SbAs (#160) | vdW-DF-cx | conventional cell volume (hexagonal axes): 152.2 Å³ | number of formula units Z: 3 | volume per atom: 25.36 Å³
MoGeSi (#65) | GGA-PBE | conventional cell volume (12 atoms): 173.7 Å³ | volume per atom: 14.48 Å³
GaInS2 (#46) | PET-MAD-S 1.6 (machine-learned potential) | conventional cell volume: 389.8 Å³ | number of atoms in the cell: 16
Zn5Sc2Lu4Si (#8) | GGA-PBEsol | conventional cell volume: 460.8 Å³ | number of atoms in the cell: 24
C14H18Ag2I4N2 (#2) | r2SCAN+rVV10 | conventional cell volume: 524.0 Å³ | number of formula units Z: 1
LaPd2Sn2 (C2/m) | MACE-MPA-0 (machine-learned potential) | conventional cell volume: 236.7 Å³ | number of atoms in the cell: 10 | volume per atom: 23.67 Å³
V10Si6C (#162) | r²SCAN | conventional cell volume (17 atoms): 209.6 Å³
W2Se3S (#8) | r2SCAN+D3(BJ) | conventional cell volume (24 atoms): 480.0 Å³
1T-SnS2 | MACE-MPA-0 (a learned potential that was trained on PBE), at its own relaxed structure and not DFT's | conventional cell volume (Z = 1): 74.13 Å³
half-Heusler IrNbGe (#216) | r²SCAN | conventional cell volume (12 atoms): 214.7 Å³ | volume per atom: 17.89 Å³
CoZn3O4 (#31) | r2SCAN+U | conventional cell volume: 189.9 Å³ | number of atoms in the cell: 16 | volume per atom: 11.87 Å³
WSeCl4 (#79) | r2SCAN+rVV10 | conventional cell volume (12 atoms): 334.1 Å³
Mg3AsP (#156) | r2SCAN+rVV10 | conventional cell volume: 100.8 Å³ | number of formula units Z: 1
Cd2SSe (P3m1) | DFT-LDA | conventional cell volume: 202.8 Å³ | number of formula units Z: 2
Cu4ScAs2 (#136) | r²SCAN | conventional cell volume: 202.4 Å³ | number of formula units Z: 2
NiRu3As8 (P2/m) | r²SCAN | conventional cell volume: 200.4 Å³ | number of formula units Z: 1 | volume per atom: 16.70 Å³
Sn2Ti6O (#225) | GGA-PBEsol | conventional cell volume: 561.8 Å³ | number of formula units Z: 4
HfSbPS6 (P-1) | r2SCAN+rVV10 | conventional cell volume (72 atoms): 1810 Å³
K2Cs2O (#63) | r²SCAN | conventional cell volume (40 atoms): 1993 Å³
SrPb3Se4 (Pm-3m) | r2SCAN+rVV10 | conventional cell volume: 234.2 Å³ | number of atoms in the cell: 8
InTl2Th (#123) | r²SCAN | conventional cell volume (Z = 1): 109.1 Å³
Tl2Pb2Se3 (R-3m) | r2SCAN+rVV10 | conventional cell volume (hexagonal axes): 629.4 Å³ | number of formula units Z: 3 | volume per atom: 29.97 Å³
AgCdPt3 (#10) | r²SCAN | conventional cell volume (Z = 2): 161.6 Å³
BiScS (#129) | vdW-DF3-opt2 | conventional cell volume: 140.6 Å³ | number of formula units Z: 2 | volume per atom: 23.43 Å³
Ni7Ag (Fmm2) | EAM (force field) | conventional cell volume (32 atoms): 382.2 Å³ | volume per atom: 11.94 Å³
Ga3AlN3Sb (P3m1) | HSE | conventional cell volume: 120.2 Å³ | number of formula units Z: 1
CrV4Si3 (#140) | GGA-PBEsol | conventional cell volume (Z = 4): 397.2 Å³
Ba2SrTi3O9 (P-3m1) | rigid-ion Morse (force field) | conventional cell volume (15 atoms): 188.7 Å³
HfSTe (#160) | GGA-PBEsol | conventional cell volume (hexagonal axes, Z = 3): 227.2 Å³
U5BC2 (#166) | r²SCAN | conventional cell volume (hexagonal axes, Z = 6): 735.8 Å³
TiSmGe (#129) | r²SCAN | conventional cell volume: 132.0 Å³ | number of atoms in the cell: 6
AlIn4N3Sb2 (#8) | HSE | conventional cell volume (Z = 2): 409.0 Å³ | volume per atom: 20.45 Å³